Calculations on Pt substituting for Nb in rock-salt NbC (Fm-3m) (1 in 27) with HSE12s yield a near-Fermi-level density of states (DOS, window half-width ≈ 0.4 eV) of 0.318 states/eV per atom.
With WC, we obtain for neutral interstitial O (O(i)) in BiPtBaO6 (P312) (27-atom cell) a near-Fermi-level density of states (DOS, window half-width ≈ 0.4 eV) of 0.572 states/eV per atom.
With optB86b-vdW, we obtain for In8Cu2AuPd (I4/mmm) a near-Fermi-level density of states (DOS, window half-width ≈ 0.4 eV) of 0.366 states/eV per atom.
With rev-vdW-DF2, we obtain for Pt3Hf2CdMg (Pm) a near-Fermi-level density of states (DOS, window half-width ≈ 0.4 eV) of 0.427 states/eV per atom.
Calculations on NbMo2TiTe4Se4 (Pm) with HSE06 yield a near-Fermi-level density of states (DOS, window half-width ≈ 0.4 eV) of 0.392 states/eV per atom.
Calculations on a neutral missing Ag atom (v(Ag)) (site 6 of 7) in SnGaAg14 (Amm2) (32-atom cell) with r2SCAN yield a near-Fermi-level density of states (DOS, window half-width ≈ 0.4 eV) of 0.274 states/eV per atom.
With HSE06, we obtain for C15 Cr2Nb a near-Fermi-level density of states (DOS, window half-width ≈ 0.4 eV) of 0.666 states/eV per atom.
With LDA, we obtain for Co replacing Ni (Co(Ni)) (site 4 of 5) in Ni7PtGe8 (Cm) (1 in 14) a near-Fermi-level density of states (DOS, window half-width ≈ 0.4 eV) of 0.336 states/eV per atom.